{"formula": "KGaSiO4", "sg": "P31c", "xc": "r²SCAN", "average partial charge on potassium by Bader partitioning [e]": 0.88, "average partial charge on gallium by Bader partitioning [e]": 2.01, "average partial charge on silicon by Bader partitioning [e]": 3.33, "average partial charge on oxygen by Bader partitioning [e]": -1.55}